First-principles data

spinel Cr2CoO4 by LDA → ΔE_f -1.80 eV/atom [expt.: formation enthalpy -1438 kJ/mol (298 K)]